{"formula": "Mn₃Ga₂O₈", "sg": "C2/m, No. 12", "xc": "r²SCAN+U", "modulus of rigidity [GPa]": 64.6, "Young modulus [GPa]": 165, "negative ratio of transverse to axial strain": 0.28, "volumetric mass density [g cm⁻³]": 5.08, "bulk modulus (K) [GPa]": 114, "universal elastic anisotropy index": 1.5}
{"formula": "La₄GeSeS₂", "sg": "P2/m, No. 10", "xc": "r²SCAN+rVV10", "interband contribution to ε_2 at 0.5 eV": 12, "interband contribution to ε_2 at 0.75 eV": 6.2, "interband contribution to ε_2 at 1 eV": 3.6, "interband contribution to ε_2 at 1.25 eV": 3.7, "interband contribution to ε_2 at 1.5 eV": 5.6, "interband contribution to ε_2 at 2 eV": 6.4}
{"formula": "Na₂ZnSn₂S₆", "sg": "Fdd2, No. 43", "xc": "BLYP", "formation energy from the elements [eV atom⁻¹]": -0.8}
{"formula": "RbK₂TaSe₄", "sg": "I4̄2m, No. 121", "xc": "r²SCAN+rVV10", "DOS effective mass m_d* of the conduction band [m₀]": 1.2, "effective conduction band density of states (300 K) [cm^-3]": 3.2e+19, "gap to the next-higher conduction band [eV]": 0.01, "effective mass of holes [m₀]": 1.3, "density of states effective mass of holes [m₀]": 1.3, "effective density of states for holes at T = 300 K [cm^-3]": 3.7e+19}
{"formula": "Sr₂Ca₆Pd", "sg": "Fm3̄m, No. 225", "xc": "r2SCAN", "ω_p [eV]": 3.08, "Fermi velocity v_F (rms) [×10⁵ m/s]": 5.24, "ρ·λ [×10⁻¹⁶ Ω m²]": 28.4, "spin polarization P of the electric current [%]": 13}
{"formula": "BaSi₂O₅", "sg": "Pnma, No. 62", "xc": "r2SCAN", "vibrational free energy at 50 K [meV per atom]": 87, "vibrational free energy at 100 K [meV per atom]": 85, "vibrational free energy at 200 K [meV per atom]": 75, "vibrational free energy at 298 K [meV per atom]": 58, "vibrational free energy at 600 K [meV per atom]": -25, "vibrational free energy at 1000 K [meV per atom]": -187}
{"formula": "ScHf₄Zn₅", "sg": "P4/mmm, No. 123", "xc": "r2SCAN", "DOS near E_F (about ±0.4 eV) [states/eV per atom]": 0.522}
{"formula": "YRhGe", "sg": "Cmcm, No. 63", "xc": "r2SCAN", "n(Y 4d) per atom summed over filled states": 2.1, "band center ε_4d − E_F of occupied Y states [eV]": -2.50, "n(Rh 4d) per atom summed over filled states": 8.4, "band center ε_4d − E_F of occupied Rh states [eV]": -2.80, "n(Ge 4s) per atom summed over filled states": 1.3, "band center ε_4s − E_F of occupied Ge states [eV]": -9.23}
{"formula": "Mg₂Al₂Se₅", "sg": "P3̄m1, No. 164", "case": "Mg-site vacancy (V_Mg), optimal growth conditions for forming the defect", "xc": "r²SCAN+rVV10 with HSE06 band edges", "E_f(q = +3, E_F = E_VBM) [eV]": 1.28, "E_f(q = +2, E_F = E_VBM) [eV]": 1.36, "E_f(q = -1, E_F = E_VBM) [eV]": 2.23, "E_f(q = -2, E_F = E_VBM) [eV]": 3.33}
{"formula": "NiIn2Sb3", "sg": "P2", "xc": "r²SCAN+rVV10", "magnetic moment per atom [μB per atom]": 0.0}
{"formula": "BeCd₂SeTe₂", "sg": "P3m1, No. 156", "xc": "LDA", "C13 [GPa]": 38.21, "C33 [GPa]": 105.6, "C44 [GPa]": 15.62, "polycrystalline Poisson's ratio ν (Hill average)": 0.374, "longitudinal sound speed in the polycrystalline material [km s⁻¹]": 3.470, "polycrystalline transverse sound velocity [km s⁻¹]": 1.555}
{"formula": "AgYTe₂(001) (P4̄2₁m)/HfO₂(001) (P4₂/nmc) heterointerface", "xc": "r²SCAN+rVV10 with HSE06 band edges", "valence band offset (AgYTe₂ relative to HfO₂) [eV]": 3.94, "conduction band offset (AgYTe₂ relative to HfO₂) [eV]": -0.932}
{"formula": "amorphous Ge₂₇Se₂₆Si₄₂Te₅", "xc": "r²SCAN+rVV10", "remark": "a learned potential made the glass; this method failed its lab check; its conductivities tend to be low", "Allen–Feldman κ at 100 K [W/mK]": 0.200, "Allen–Feldman κ at 150 K [W/mK]": 0.225, "Allen–Feldman κ at 200 K [W/mK]": 0.237, "Allen–Feldman κ at 250 K [W/mK]": 0.243, "Allen–Feldman κ at 400 K [W/mK]": 0.251, "Allen–Feldman κ at 500 K [W/mK]": 0.253}
{"formula": "NO₂", "sg": "P2₁/c, No. 14", "xc": "HSE06+BSE", "binding energy E_b of the lowest-energy direct exciton [eV]": 3.355}
{"formula": "Bi₁₂GeO₂₀", "sg": "I23, No. 197", "case": "interstitial Ge (Geᵢ)", "xc": "HSE06", "remark": "further charges may be stable", "(4+/2+) charge transition level above the VBM [eV]": 1.47, "(4+/2+) charge transition level below the CBM [eV]": 2.15, "(2+/0) charge transition level above the VBM [eV]": 3.29, "(2+/0) charge transition level below the CBM [eV]": 0.33, "(0/2−) charge transition level above the VBM [eV]": 3.50, "(0/2−) charge transition level below the CBM [eV]": 0.12}
{"formula": "Zr₂AlSi", "sg": "Amm2, No. 38", "xc": "r2SCAN", "volumetric mass density [g cm⁻³]": 5.25, "E_compound − E_competing phases [meV per atom]": 25, "cohesive energy [eV atom⁻¹]": 5.69, "electronic DOS g(E_F) [per eV per atom]": 0.48}